Computed values

With r2SCAN-L, we obtain for RuGa2 (P4/mmm, tetragonal) a volume of 17 Å³/atom.
With r2SCAN meta-GGA, we obtain for Ba3Ti2O7 (Fmm2, orthorhombic) a calculated least direct gap of 2.94 eV.
With r2SCAN meta-GGA, we obtain for Mg2IrGa (P63/mmc) a mean Bader charge (Mg) of 1.54 e, a mean Bader charge (Ir) of -3.09 e and a mean Bader charge (Ga) of 0.01 e.
Calculations on Y3ScS6 (P2_1/m, monoclinic) (calculated at 300 K) with r2SCAN meta-GGA yield a cubic forces at classical thermal displacements percent of harmonic of 16, a four phonon percent of heat carrying phonons scattering of 4 and a tunnelling percent of conductivity of 9.
With DFT (PBEsol), we obtain for MgBe5S2Te4 (P3m1, trigonal) ([0001] axis strained by +3%, remaining dimensions unchanged) (remark: without LO-TO splitting) a highest zone-center phonon frequency of 576 cm-1.
Calculations on holes in YAg2SbS4 (P2/m) with r2SCAN+SOC (remark: The undoped crystal's own electrons and holes change the coefficient by 10 μV/K or more up to 10¹⁸ per cm³ at 600 K and up to 10¹⁹ at 900 K, and the second set's often at heavier doping and lower temperature too. Those values hang on the gap, and on giving electrons and holes the same relaxation time. r2SCAN usually makes a gap too narrow. HSE06 gives these bands a gap of 0.79 eV) yield a Seebeck coefficient at 900 K (doping 1e+18 per cm³) of 80 μV/K, a Seebeck coefficient at 900 K (doping 1e+19 per cm³) of 362 μV/K, a Seebeck coefficient at 900 K (doping 1e+20 per cm³) of 267 μV/K and a Seebeck coefficient at 900 K (doping 1e+21 per cm³) of 107 μV/K.
With r2SCAN with HSE06 band edges, we obtain for N vacancy in Mg3ZrTi2N6 (C2/m) (site 8j at 0.25 0.17 0.27) (remark: further charges may be stable; By its imaginary polar vibration the perfect crystal would distort at 0 K, and these numbers are for the undistorted form) a transition level above valence band (+3/+2) of 0.96 eV, a transition level below conduction band (+3/+2) of 0.56 eV, a transition level above valence band (+2/+1) of 1.45 eV and a transition level below conduction band (+2/+1) of 0.06 eV.
Calculations on UNi2Ge2 (I4/mmm) with r2SCAN meta-GGA yield a formation energy of -0.5 eV/atom.
Calculations on LaLi3Al2 (P6/mmm, hexagonal) with SOGGA yield a volume of 20 Å³/atom.
Calculations on ZnIn2CrCl6 (Cm, monoclinic) with r2SCAN+U+rVV10 yield a mean Bader charge (Zn) of 1.18 e, a mean Bader charge (In) of 0.81 e, a mean Bader charge (Cr) of 1.39 e and a mean Bader charge (Cl) of -0.70 e.
With r2SCAN meta-GGA, we obtain for Zr3InB (Pm-3m) (remark: metallic, and in good metals electrons carry most of the heat) a bulk over shear modulus of 1.41, a longitudinal sound speed of 5.95 km/s, a transverse sound speed of 3.59 km/s, a mean sound speed of 3.97 km/s, a Debye temperature of 434 K and a minimum lattice thermal conductivity of 0.99 W/(m K).
With r2SCAN meta-GGA, we obtain for Au2NbVS4 (P-6m2, hexagonal) an elastic constant (C11) of 138 GPa, an elastic constant (C12) of 29.3 GPa, an elastic constant (C13) of 68.5 GPa, an elastic constant (C33) of 407 GPa and an elastic constant (C44) of 27.2 GPa.
With r2SCAN meta-GGA, we obtain for Ti6SnN (R-3m, rhombohedral) a reflectance (450 nm) of 51 %, a reflectance (550 nm) of 62 %, a reflectance (633 nm) of 60 % and a reflectance (650 nm) of 59 %.
Calculations on ordered Rb0.5Li0.5MgCl3 (C2/c, monoclinic) with r2SCAN+rVV10 shifted to the HSE06 gap yield an onset of direct absorption at 1 per μm of 6.44 eV, a calculated onset above band gap of 0.14 eV, an onset of direct absorption at 10 per μm of 7.46 eV, a direct absorption at 589 nm of 0.00 per μm and an efficiency of an ideal solar cell 0.5 μm thick by direct absorption of 0.0 %.
With r2SCAN meta-GGA, we obtain for TiMnCu4Al2 (P4/mmm, tetragonal) a shear modulus of 59.5 GPa, a Young's modulus of 156 GPa, a Poisson ratio of 0.31, a density of 6.46 g/cm³, a hydrostatic bulk modulus of 138 GPa and a universal anisotropy index of 3.0.
With r2SCAN meta-GGA, we obtain for YTi2Rh3 (P4/mmm, tetragonal) a states at the Fermi level per eV per atom of its element (Y 4d) of 0.76, a states at the Fermi level per eV per atom of its element (Ti 3d) of 0.65 and a states at the Fermi level per eV per atom of its element (Rh 4d) of 0.38.
Calculations on calcium zirconium trioxide(0 1 0) surface (Cmcm, orthorhombic) (film 15.5 angstroms in thickness) with DFT (PBEsol) yield a surface electron affinity of 1.3 eV.
With PBEsol+DMFT, we obtain for MnFe2Co (I4/mmm, tetragonal) a largest lasting moment of a d shell in the paramagnet of 1.144 μB, a largest instantaneous moment of a d shell of 2.360 μB and a mass enhancement of the quasiparticles of 2.197.
With r2SCAN meta-GGA, we obtain for Pt7SnP2 (I4/mmm, tetragonal) a unscreened plasma energy of free electrons of 3.37 eV, a least unscreened plasma energy over polarisations of 3.17 eV, a lowest plasmon of 21.40 eV, a plasmonic quality −ε1/ε2 at 633 nm of 0.12, a sunlight absorbed by an opaque piece of 40 % and a daylight through a 10 nm film of 23 %.
With HSE06 hybrid DFT, we obtain for C7H8N2O2 (P-1, triclinic) a calculated band gap of 3.3 eV.
Calculations on holes in the valence band of Bi2OSe2 (P4/nmm, tetragonal) with HSE06+SOC yield a Seebeck coefficient at 600 K (doping 1e+18 per cm³) of 184 μV/K, a Seebeck coefficient at 600 K (doping 1e+19 per cm³) of 342 μV/K, a Seebeck coefficient at 600 K (doping 1e+20 per cm³) of 158 μV/K and a Seebeck coefficient at 600 K (doping 1e+21 per cm³) of 85 μV/K.
With r2SCAN meta-GGA, we obtain for CaGe4O9(2 0 -1) surface (C2, monoclinic) (O termination above Ge, from the bulk band edges) a surface ionization energy of 8.3 eV.
Calculations on CeRhSi (Pnma, orthorhombic) with r2SCAN meta-GGA yield a mean Bader basin volume (Ce) of 19.2 Å³, a mean Bader basin volume (Rh) of 19.8 Å³ and a mean Bader basin volume (Si) of 16.3 Å³.
Calculations on Ba2Ag3ZnAl4 (P-4m2, tetragonal) with r2SCAN meta-GGA yield an interband ε2 (3 eV) of 7.5 and an interband ε2 (5 eV) of 4.6.